DFT results

Ca2AgAuP2 in C2/m | mBEEF (remark: doubtful: it includes the strain energy of another functional's geometry) | E_mix (ref. CaAuP and CaAgP, both P63/mmc) 5.630 meV per atom